Calculations on Ba8Be24O31 (P-6) (element: O) with HSE06, with a core hole and no reference yield a mean EB(O 1s) from core-hole HSE06 of 530.84 eV.